| crystal | space group | method | result |
|---|---|---|---|
| As1 Se2 | C2 | r²SCAN+rVV10 | volume of the conventional unit cell (24 atoms) 636.2 Å³ |
| BaAuO2 | P63/mmc | r²SCAN | volume of the unit cell 186.0 Å³; number of atoms in the cell 8 |